formula & method & result \\
\hline
tetragonal Ga$_2$AsP(001) [zincblende (100)]/orthorhombic Ba$_3$GeO(010) interface & r2SCAN+rVV10 & ideal work of separation 1.43 J/m2; minimum atom–atom distance between film and substrate 1.84 Å \\
I4/mmm Pt2Si(101) on Immm Nb3B4(001) & r2SCAN+rVV10 & ideal work of separation 4.12 J/m2; minimum atom–atom distance between film and substrate 2.70 Å; ΔΦ (Pt$_2$Si relative to Nb$_3$B$_4$) 0.93 eV \\
Ti(0001) on TiAl-ended Ti3AlC(001) (antiperovskite structure) & r2SCAN+rVV10 & ideal work of separation 3.43 J/m2; work of adhesion (capped at twice the metal surface energy) 3.43 J/m2; contact angle (CA) 65 degrees; equilibrium interface separation d$_{eq}$ 2.07 Å \\
rhombohedral B$_6$As(01-12)/hexagonal LiO(0001) interface & r2SCAN+rVV10 & ideal work of separation 4.37 J/m2; minimum atom–atom distance between film and substrate 1.33 Å; interface dipole potential step ΔV 2.60 eV \\
orthorhombic YScO$_3$(001)/trigonal Ho$_2$O$_2$Se(01-11) interface & r2SCAN+rVV10 & ideal work of separation 1.01 J/m2; minimum atom–atom distance between film and substrate 2.25 Å; interface dipole potential step ΔV -0.58 eV \\
P-4m2 InGaAs2(112) [zincblende (110)] on I41/amd ScVO4(101) & r2SCAN+rVV10 & ideal work of separation 0.45 J/m2; minimum atom–atom distance between film and substrate 2.11 Å; interface dipole potential step ΔV 1.07 eV \\
I-42d ZnSnSb2(110) on F-43m InAs(110) & r2SCAN+rVV10 & ideal work of separation 1.33 J/m2; minimum atom–atom distance between film and substrate 2.41 Å; interface dipole potential step ΔV -0.00214 eV \\
PrCuS2(001) grown on CuGaS2(101) & r2SCAN+rVV10 & ideal work of separation 0.955 J/m2; minimum atom–atom distance between film and substrate 2.27 Å; interface dipole potential step ΔV -0.891 eV \\